| crystal | space group | theory | result |
|---|---|---|---|
| Mg3WO6 | Pc | r²SCAN+U | cell volume 204.0 Å³; number of atoms in the cell 20 |
| Sc3SnO | Pm-3m, cubic | r2SCAN | unit-cell volume 87.15 Å³; number of formula units Z 1 |
| Cs2PtCl2Br2 | Pmm2, orthorhombic | LAK | volume of the unit cell 275.8 Å³; number of atoms in the cell 7 |
| Ba2SrZr3O9 | P4/mmm, tetragonal | SevenNet-l3i5 (machine-learned potential) | cell volume 228.0 Å³; number of formula units Z 1 |
| SrOsRuO6 | P312, trigonal | MACE-MPA-0 (machine-learned potential) | volume of the unit cell (Z = 1) 131.3 Å³ |
| Hg3SSeTe | Cm, monoclinic | HISS+SOC | volume of the conventional unit cell 349.1 Å³; number of formula units Z 2 |
| BeSi(PO4)2 | C2, monoclinic | r2SCAN | cell volume (Z = 2) 295.4 Å³; volume per atom 12.31 Å³ |
| Mg2CdAg3 | P-3m1, trigonal | PBE | unit cell volume 112.5 Å³; number of atoms in the cell 6; volume per atom 18.75 Å³ |
| L10 CoPt | P4/mmm, tetragonal | PBEsol | unit-cell volume (2 atoms) 25.85 Å³; volume per atom 12.92 Å³ |
| TlAuBi2 | P4/mmm, tetragonal | PBE | cell volume V (Z = 1) 111.0 Å³ |
| Ru7Rh3 | P-6m2 | CHGNet 0.3.0 (machine-learned potential) | conventional cell volume 140.2 Å³; number of atoms in the cell 10 |
| beta-Ge3N4 | P6_3/m, hexagonal | rSCAN | conventional cell volume 172.4 Å³; number of atoms in the cell 14 |
| Ca2Pt3Sb | R-3m, rhombohedral | r2SCAN | unit cell volume (hexagonal axes, Z = 3) 358.0 Å³; volume per atom 19.89 Å³ |
| InLa2Zn3Al4 | P-4m2, tetragonal | PET-MAD-S 1.6 (machine-learned potential) | volume of the unit cell 205.1 Å³; number of formula units Z 1 |
| L21 Ni2CuSn | - | LAK | volume of the unit cell (Z = 4) 219.0 Å³ |
| MgPd2Sn | P4/mmm, tetragonal | r2SCAN | cell volume V 67.12 Å³; number of formula units Z 1 |
| Cs2S5 | C2/m, monoclinic | HSE06 | unit cell volume 426.2 Å³; number of atoms in the cell 14 |
| Rh2SnBi | Pmc21 | r2SCAN | volume of the conventional unit cell 156.6 Å³; number of atoms in the cell 8; volume per atom 19.57 Å³ |
| NaLuAs2O7 | C2, monoclinic | mBEEF | volume of the conventional unit cell 309.9 Å³; number of formula units Z 2 |
| Cu4CrTe3Se | Cm, monoclinic | PBEsol | conventional cell volume 386.6 Å³; number of formula units Z 2 |
| KAg3Sn4Ge3Si3As12 | P1, triclinic | r²SCAN+rVV10 | cell volume V 626.1 Å³; number of formula units Z 1 |
| Mg4Cd10SiTe16 | I-42m | r²SCAN+rVV10 | unit cell volume 2110 Å³; number of atoms in the cell 62 |
| Ba6Ti4O13(O2) | Pmma, orthorhombic | r²SCAN+rVV10 | volume of the unit cell 693.0 Å³; number of atoms in the cell 50 |
| ordered ZnSn0.5Si0.5O3 | R3, rhombohedral | rigid-ion Morse (force field) | cell volume (hexagonal axes) 303.8 Å³; number of atoms in the cell 30; volume per atom 10.13 Å³ |